Formula, Symmetry, Theory, Remark, Net moment [μB/formula unit]
BaLaBi, I4/mmm, DFT-PBE, -, 0.00
La₂GaNiO₆, R3̄, DFT (r2SCAN), another spin order may be lower, 1.0
Bi2ReO6, I4/mmm, DFT (r2SCAN), the magnetic order is undecided, 0.00
NaLiBa₂H₆, P4/mmm, DFT (r2SCAN), -, 0.00
Ra₅PdTl₂, Fmmm, DFT (r2SCAN), -, 1.0
MnGa₄, Im3̄m, DFT (r2SCAN), in its own antiferromagnetic order, 0.00
HgCdO₂, C2/m, optB86b-vdW, -, 0.00
Mn₂GaGe, Fm3̄m, DFT (r2SCAN), another spin order may be lower, 6.93
AgNiF₃, P3̄1m, r2SCAN+U, -, 0.00
Si₁₀O₁₉, P1, DFT (r2SCAN), -, 0.00
Sc23MoSe24S24, P1, DFT (r2SCAN), the magnetic order is undecided, 3.00
VSnNbS6, Cm, MS-B86bl, another spin order may be lower, 1.93
V₃Te₂, I4/mmm, r2SCAN+rVV10, -, 0.87
ZrVS₃Te, P3m1, vdW-DF2, another spin order may be lower, 1.14
Cu24Sn3RuW4S32, I-42m, DFT (r2SCAN), -, 0.00
Nd₂Ir, Pnma, DFT (r2SCAN), 4f moments left out, 0.00
CdZnSbAs, P2₁/c, DFT (r2SCAN), -, 0.00
SbBO₃, R3̄c, DFT (r2SCAN), -, 0.00
ZrNCl3, Immm, DFT-PBE, -, 0.00
YMo₂N₃, P4/mmm, DFT (r2SCAN), -, 0.00
rutile NiF₂, -, rev-vdW-DF2, in its own antiferromagnetic order, 0.00
CsAgCuCl4, P21/m, r2SCAN+rVV10, -, 1.00
TiAg₃, I4/mmm, WC, another spin order may be lower, 0.63
NiCoB, Fmmm, DFT (LDA), -, 0.49
Sr2NH, R-3m, r2SCANh, -, 0.00
Ni2AuAgF7, Imma, PBE+U, -, 0.24
FeMnCo₂Pd₈, P3̄1m, DFT (r2SCAN), another spin order may be lower, 13.77
MnOs, Pm3̄m, DFT (r2SCAN), -, 3.03
TlAgMnBr₆, P312, r2SCAN+U+rVV10, -, 0.00
MgMnTiS₄, Imma, DFT (r2SCAN), -, 5.00
(N₂S₃)(AsF₆)₂, C2, r2SCAN+D4, -, 0.00
KV₄O₁₀, Cmcm, optB88-vdW, in its own antiferromagnetic order, 0.00